crystal & space group & system & theory & theoretical smallest direct gap [eV] \\
\hline
LiSO3F & C2/m & +0.75% biaxial strain in the (001) plane & PBEsol+D3 & 6.144 \\
orthorhombic As1 In4 P1 Sb2 & Pmm2, #25 & - & DFT-HSE06 & 0.361 \\